DFT results

r2SCAN meta-GGA run on Al1 Bi1 C2 Ti4 (P-6m2, hexagonal) finished: colour CIELAB (L*) = 75, colour CIELAB (a*) = 3, colour CIELAB (b*) = 7, colour CIELAB (C*) = 7
r2SCAN meta-GGA run on As1 B1 In5 N5 (Cm, monoclinic) finished: density of states within about 0.4 eV of the Fermi level = 0.078 states/eV per atom